{"compound": "RhSbO₄", "space_group": "I4₁md", "method": "r²SCAN+rVV10", "cell volume [Å³]": 266.2, "number of formula units Z": 4}
{"compound": "pilsenite (Bi₄Te₃)", "space_group": "R-3m", "method": "MACE-MPA-0 (machine-learned potential)", "volume of the unit cell (hexagonal axes, Z = 3) [Å³]": 764.6, "volume per atom [Å³]": 36.41}
{"compound": "GeSi7C8", "space_group": "R3m", "method": "DFT (PBE)", "unit cell volume (hexagonal axes, 48 atoms) [Å³]": 513.9, "volume per atom [Å³]": 10.71}
{"compound": "pyrite IrO₂", "method": "r2SCAN meta-GGA", "cell volume V (12 atoms) [Å³]": 116.5}
{"compound": "VTaMg₂O₆", "space_group": "R3", "method": "r²SCAN+U", "cell volume (hexagonal axes, 30 atoms) [Å³]": 317.4}
{"compound": "NbZr₄Te₄", "space_group": "I4/m", "method": "r2SCAN meta-GGA", "volume of the unit cell (Z = 2) [Å³]": 447.8, "volume per atom [Å³]": 24.88}
{"compound": "Sn₂ZrS₅Se", "space_group": "P3m1", "method": "PBE+D3(BJ)", "unit cell volume (Z = 1) [Å³]": 205.3}
{"compound": "SbOCl", "space_group": "P4/nmm", "method": "GAM", "cell volume (6 atoms) [Å³]": 117.9, "volume per atom [Å³]": 19.65}
{"compound": "NbPt2Cu", "space_group": "Pmmm", "method": "DFT (PBEsol)", "volume of the conventional unit cell [Å³]": 58.57, "number of formula units Z": 1}
{"compound": "HgAg₂SeI₂", "space_group": "Cmc2₁", "method": "PET-OMat-S (machine-learned potential)", "conventional cell volume (24 atoms) [Å³]": 829.7}
{"compound": "MnCs₂S₂", "space_group": "Ibam", "method": "r2SCAN meta-GGA", "cell volume V (20 atoms) [Å³]": 658.2}
{"compound": "Al₂InScO₆", "space_group": "P-3m1", "method": "DFT (PBE)", "unit-cell volume (10 atoms) [Å³]": 109.4, "volume per atom [Å³]": 10.94}
{"compound": "A15 Ta₃Sb", "method": "DFT (PBEsol)", "unit cell volume (Z = 2) [Å³]": 143.9}
{"compound": "Al₄Ga₃InAs₈", "space_group": "R3m", "method": "HSE06 hybrid DFT", "volume of the unit cell (hexagonal axes) [Å³]": 1129, "number of formula units Z": 3}
{"compound": "YScZrO5", "space_group": "P21/c", "method": "r2SCAN meta-GGA", "volume of the unit cell (32 atoms) [Å³]": 395.2, "volume per atom [Å³]": 12.35}
{"compound": "FeCo", "space_group": "Cmme", "method": "DFT (PBE)", "unit cell volume (8 atoms) [Å³]": 91.06}
{"compound": "IrCoLaGe₂", "space_group": "I-4m2", "method": "r2SCAN meta-GGA", "unit-cell volume (Z = 2) [Å³]": 179.6, "volume per atom [Å³]": 17.96}
{"compound": "LaCu3Cr4O12", "space_group": "Im-3", "method": "r²SCAN+U", "cell volume V (Z = 2) [Å³]": 392.4}
{"compound": "ZrTiCu2", "space_group": "P4/mmm", "method": "DFT (PBE)", "unit cell volume [Å³]": 63.83, "number of formula units Z": 1}
{"compound": "Tc₅OsN₃", "space_group": "R3m", "method": "r2SCAN meta-GGA", "cell volume V (hexagonal axes, Z = 3) [Å³]": 299.4}
{"compound": "C₁₀H₁₀Cl₂N₂OS", "space_group": "P-1", "method": "r²SCAN+rVV10", "unit cell volume (Z = 2) [Å³]": 564.2}
{"compound": "CoTlF₄", "space_group": "P4/nmm", "method": "r²SCAN+U", "unit cell volume (Z = 2) [Å³]": 190.4, "volume per atom [Å³]": 15.87}
{"compound": "MoTa₂NbB₄", "space_group": "Amm2", "method": "MS-PBEl", "cell volume V (Z = 2) [Å³]": 176.0}
{"compound": "Zn₂Hf", "space_group": "P-3m1", "method": "vdW-DF3-opt2", "unit cell volume [Å³]": 97.29, "number of formula units Z": 2}
{"compound": "TaHfC₂", "space_group": "R-3m", "method": "optB88-vdW", "cell volume V (hexagonal axes) [Å³]": 142.0, "number of atoms in the cell": 12}
{"compound": "4H-GaSe", "method": "rev-vdW-DF2", "unit cell volume [Å³]": 399.3, "number of formula units Z": 8}
{"compound": "HfCeSr₄O₈", "space_group": "P2/m", "method": "r2SCAN meta-GGA", "unit-cell volume [Å³]": 218.5, "number of formula units Z": 1}
{"compound": "TlCsH₂", "space_group": "R-3m", "method": "PET-OMat-S (machine-learned potential)", "remark": "doubtful: it relaxed to a cell whose proportions differ from the given one's by over 8%", "cell volume (hexagonal axes) [Å³]": 302.1, "number of formula units Z": 3}
{"compound": "AuRb₅O₂Se", "space_group": "P4/mmm", "method": "DFT (PBEsol)", "unit cell volume (Z = 1) [Å³]": 285.5}
{"compound": "AlGaSc₂O₆", "space_group": "R3", "method": "MACE-MPA-0 (machine-learned potential)", "volume of the conventional unit cell (hexagonal axes) [Å³]": 319.6, "number of formula units Z": 3}
{"compound": "Pt5CdSi", "space_group": "P4/mmm", "method": "HISS+SOC", "volume of the unit cell [Å³]": 109.1, "number of atoms in the cell": 7}
{"compound": "InZnBS₄", "space_group": "I-4", "method": "r²SCANh", "conventional cell volume [Å³]": 285.9, "number of formula units Z": 2}